GeRb₂Se₄Zn in I4̄2m; r2SCAN+rVV10; formation energy relative to the convex hull 7 meV per atom; cohesive energy (E_coh) 3.25 eV atom⁻¹; ρ_calc 4.71 g cm⁻³